Computed values

| compound | symmetry | method | result |
|---|---|---|---|
| monoclinic BiClS2Zn | C2/m, no. 12 | WC | conventional cell volume 424.3 Å³; number of formula units Z 4; volume per atom 21.21 Å³ |
| LiYbTe2 | Imma | PET-OMat-S (machine-learned potential) | conventional cell volume 890.3 Å³; number of formula units Z 8 |
| rhombohedral Br6LuRb3 | R-3, no. 148 | HISS | conventional cell volume (hexagonal axes, 30 atoms) 1223 Å³ |
| monoclinic HfN3NbZr | C2, no. 5 | PBEsol | conventional cell volume (12 atoms) 134.5 Å³ |
| Ga2CrAlO6 | R3 | r²SCAN | conventional cell volume (hexagonal axes) 281.2 Å³; number of formula units Z 3 |
| tetragonal Al3AuGd | P4/nmm, no. 129 | r²SCAN | conventional cell volume 197.0 Å³; number of formula units Z 2; volume per atom 19.70 Å³ |
| orthorhombic IrLaPd | Imma, no. 74 | r2SCAN+SOC | conventional cell volume (12 atoms) 232.4 Å³ |
| CaSrSTe | R3m | PBEsol | conventional cell volume (hexagonal axes) 344.5 Å³; number of atoms in the cell 12; volume per atom 28.71 Å³ |
| trigonal Mg2S3SeZn2 | P3m1, no. 156 | PBEsol | conventional cell volume 173.6 Å³; number of atoms in the cell 8 |
| trigonal CGd2N2O2 | P-3m1, no. 164 | r²SCAN | conventional cell volume (7 atoms) 101.7 Å³; volume per atom 14.53 Å³ |
| Cs2HgSn3Se8 | P212121 | rVV10 | conventional cell volume 1913 Å³; number of atoms in the cell 56 |
| hexagonal Ga2RuZr6 | P-62m, no. 189 | HSEsol | conventional cell volume 177.4 Å³; number of atoms in the cell 9 |
| BeBrF | Cmc21 | HSE06 | conventional cell volume 267.4 Å³; number of formula units Z 4; volume per atom 22.28 Å³ |
| tetragonal IrO6YZr | I4mm, no. 107 | r²SCAN | conventional cell volume 197.6 Å³; number of atoms in the cell 18; volume per atom 10.98 Å³ |
| hexagonal Ag5Sr | P6/mmm, no. 191 | r²SCAN | conventional cell volume 129.8 Å³; number of formula units Z 1; volume per atom 21.63 Å³ |
| hexagonal Se2SnTa | P-6m2, no. 187 | HSE06 | conventional cell volume (4 atoms) 93.27 Å³ |